Calculated properties

Q: What does PBE+D3 give for NiAs-type nickel sulphide (remark: D3 may have made this false)?
A: The unit cell volume (4 atoms) is 51.76 Å³.

Task: estimate the r²SCAN+rVV10 result for KNaLi2(SO4)2 (space group P-3m1).
Answer: conventional cell volume 189.0 Å³, number of formula units Z 1 and volume per atom 13.50 Å³

Task: estimate the PBEsol result for Nb3Mo3SnGe (space group R3).
Answer: unit cell volume (hexagonal axes, 24 atoms) 393.1 Å³

Task: estimate the r2SCAN result for CsMnSbAs (space group I4/mmm).
Answer: volume of the conventional unit cell (Z = 4) 516.5 Å³

Task: estimate the PBEsol result for Pb3GeSi6 (space group R3m).
Answer: unit cell volume (hexagonal axes, Z = 3) 769.2 Å³

Q: What does r2SCAN give for Ba2ErSbO6 (space group Fm-3m)?
A: The conventional cell volume (Z = 4) is 591.2 Å³ and the volume per atom is 14.78 Å³.

Q: What does r2SCAN give for In2Ga4PAs5 (space group Pmm2)?
A: The unit cell volume is 289.1 Å³ and the number of formula units Z is 1.

Task: estimate the LDA result for NbTiB4 (space group P6/mmm).
Answer: cell volume V (Z = 1) 51.35 Å³ and volume per atom 8.558 Å³

Task: estimate the optB86b-vdW result for monoclinic tantalum(IV) telluride (space group C2/m).
Answer: unit cell volume (18 atoms) 473.9 Å³ and volume per atom 26.33 Å³

Q: What does HSE06+D3 give for Be3Te8SeO16F12 (space group P1)?
A: The conventional cell volume is 570.4 Å³, the number of atoms in the cell is 40 and the volume per atom is 14.26 Å³.

Task: estimate the r2SCAN result for AlInGa10P8As4 (space group Cm).
Answer: cell volume V 1033 Å³ and number of atoms in the cell 48

Task: estimate the r2SCAN result for Ti2MoPt (space group Fm-3m).
Answer: cell volume V (16 atoms) 245.0 Å³ and volume per atom 15.31 Å³

Task: estimate the r²SCAN+SOC result for TaNb2RuN4 (space group Pmm2).
Answer: unit cell volume (Z = 1) 85.11 Å³ and volume per atom 10.64 Å³

Q: What does PBE give for MgCd4S4Te (space group I-4m2)?
A: The cell volume is 544.9 Å³, the number of atoms in the cell is 20 and the volume per atom is 27.24 Å³.

Q: What does PET-OMat-S (machine-learned potential) give for Al2Si2O7 (space group Fd-3m)?
A: The unit cell volume (88 atoms) is 749.8 Å³.

Task: estimate the HSE06+D3 result for CuIn2SbF14 (space group P-1).
Answer: unit cell volume 524.9 Å³, number of formula units Z 2 and volume per atom 14.58 Å³

Task: estimate the PBE result for RhIr3PbB4 (space group P-1).
Answer: unit-cell volume 236.3 Å³, number of atoms in the cell 18 and volume per atom 13.13 Å³

Q: What does PBE+U give for Sr3Co2O5 (space group Immm)?
A: The volume of the unit cell is 292.6 Å³ and the number of formula units Z is 2.

Q: What does HSE06 give for Ga2AsSb (space group Pmn2_1)?
A: The cell volume V is 413.0 Å³ and the number of atoms in the cell is 16.

Q: What does PBEsol give for strontium dioxide (SrO2) (space group I4/mmm)?
A: The cell volume V is 81.66 Å³ and the number of atoms in the cell is 6.

Q: What does PET-OMAD-S (machine-learned potential) give for Ta5WPt2 (space group P-4m2)?
A: The unit cell volume (Z = 1) is 133.1 Å³.

Q: What does MEAM (force field) give for C3Si2 (space group R3m)?
A: The cell volume V (hexagonal axes) is 263.4 Å³, the number of atoms in the cell is 30 and the volume per atom is 8.782 Å³.

Task: estimate the HSE06 result for MgTl2SiSe4 (space group I-42m).
Answer: cell volume V (Z = 2) 435.0 Å³ and volume per atom 27.19 Å³

Task: estimate the r²SCAN+rVV10 result for HfGeTe (space group P4/nmm).
Answer: unit cell volume 126.9 Å³ and number of atoms in the cell 6